First-principles data

Er2Ir3PtSi4 (P-4m2, No. 115) was studied in PBE, where its density equals 12.08 g/cm³, its energy above competing phases equals 30 meV/atom and its states at Fermi level equals 0.37 per eV per atom.
Ca2NF (P-3m1, No. 164) was studied in PBE+D3(BJ) (remark: doubtful), where its hole mass (harmonic mean over directions) equals 1.345 m_e.